DFT results

MgHgZn2Se4 (space group I-42m), Li replacing Mg (LiMg)
functional: DD-RSH-CAM
transition level above valence band (+1/-1): 0.65 eV
transition level below conduction band (+1/-1): 1.87 eV

CuPt-ordered InAs0.5P0.5, H interstitial (H_i)
functional: r2SCAN+rVV10 with HSE06 band edges
transition level above valence band (+1/0): 0.82 eV
transition level below conduction band (+1/0): 0.01 eV

orthorhombic Sb2Se3 (space group Pnma), Ge on Sb's site, site 4c at 0.36 0.25 0.96
functional: r2SCAN+rVV10 with HSE06 band edges
transition level above valence band (+1/-1): 0.41 eV
transition level below conduction band (+1/-1): 1.00 eV

La3Cu3Bi4 (space group I-43d), Mg on Cu's site
functional: r2SCAN+rVV10 with HSE06 band edges
transition level above valence band (+1/0): 0.53 eV
transition level below conduction band (+1/0): 0.01 eV

Rb2NaAl6F21 (space group C2), Rb on Na's site
functional: r2SCAN with HSE06 band edges
remark: By its imaginary polar vibration the perfect crystal would distort at 0 K, and these numbers are for the undistorted form
transition level above valence band (+1/0): 2.15 eV
transition level below conduction band (+1/0): 7.41 eV

amorphous Nb2O5, Hf on Nb's site, mean over sites
functional: HSE
remark: this method failed its lab check; a learned potential made the glass
transition level above valence band (0/-1): 1.06 eV
transition level below conduction band (0/-1): 3.25 eV

Si-I, Sn–vacancy pair (VSi–SnSi)
functional: r²SCAN
transition level above valence band (+1/0): 0.11 eV
transition level above valence band (0/-1): 0.48 eV
transition level above valence band (-1/-2): 0.77 eV

KHfS2F (space group P21/m), F vacancy
functional: DD-RSH-CAM
remark: further charges may be stable
transition level above valence band (+1/0): 3.62 eV
transition level below conduction band (+1/0): 0.08 eV